{"compound": "wurtzite CdSe", "space_group": "P63mc", "method": "r2SCAN+rVV10", "minimum optical phonon frequency at q = 0 [cm-1]": 31, "frequency of the highest phonon mode [cm-1]": 207}